1. WMoS₄ (space group P6̄m2): r²SCAN and r²SCAN+rVV10 (remark: signs depend on the cell's orientation) Pockels coefficient (r22) 0.18 pm/V
2. La₂Ti₂O₇ (space group P2₁): DFT (r2SCAN) (remark: signs depend on the cell's orientation) Pockels coefficient (r43) 0.54 pm/V, Pockels coefficient (r41) -0.34 pm/V
3. Ga₃AlN₄ (space group Pm): DFT (r2SCAN) (remark: signs depend on the cell's orientation) Pockels coefficient (r42) -0.14 pm/V, Pockels coefficient (r23) -0.10 pm/V, Pockels coefficient (r13) 0.02 pm/V, Pockels coefficient (r51) 0.02 pm/V
4. Al₂SnO₄ (space group Ama2): DFT (r2SCAN) (remark: signs depend on the cell's orientation) Pockels coefficient (r51) 3.86 pm/V, Pockels coefficient (r13) 2.69 pm/V, Pockels coefficient (r23) 2.40 pm/V, Pockels coefficient (r42) 1.16 pm/V, Pockels coefficient (r33) 0.63 pm/V
5. Sr₄SbAsO (space group I4mm): r²SCAN and r²SCAN+rVV10 (remark: signs depend on the cell's orientation) Pockels coefficient (r13) 1.61 pm/V, Pockels coefficient (r33) -1.21 pm/V, Pockels coefficient (r51) 1.14 pm/V
6. β-CuSCN (space group P6₃mc): DFT (r2SCAN) (remark: signs depend on the cell's orientation) Pockels coefficient (r33) 2.95 pm/V, Pockels coefficient (r13) -1.55 pm/V, Pockels coefficient (r51) -1.26 pm/V
7. BaSrAuSb (space group F-43m): r²SCAN and r²SCAN+rVV10 (remark: signs depend on the cell's orientation) Pockels coefficient (r41) 1.60 pm/V
8. CaBiO₃ (space group R3): DFT (r2SCAN) (remark: signs depend on the cell's orientation) Pockels coefficient (r33) 4.45 pm/V, Pockels coefficient (r41) 3.34 pm/V, Pockels coefficient (r51) -1.68 pm/V, Pockels coefficient (r13) -0.53 pm/V, Pockels coefficient (r11) 0.44 pm/V, Pockels coefficient (r22) 0.03 pm/V
9. Sn₄OF₆ (space group P2₁2₁2₁): DFT (r2SCAN) (remark: signs depend on the cell's orientation) Pockels coefficient (r63) 1.25 pm/V, Pockels coefficient (r52) 0.48 pm/V, Pockels coefficient (r41) 0.47 pm/V
10. Sm₃WO₆(BO₃) (space group P6₃): DFT (r2SCAN) (remark: signs depend on the cell's orientation) Pockels coefficient (r33) 1.96 pm/V, Pockels coefficient (r41) -0.10 pm/V, Pockels coefficient (r51) -0.07 pm/V, Pockels coefficient (r13) 0.03 pm/V
11. BiGeSbO₆ (space group P312): DFT (r2SCAN) (remark: signs depend on the cell's orientation) Pockels coefficient (r22) 0.56 pm/V, Pockels coefficient (r41) -0.11 pm/V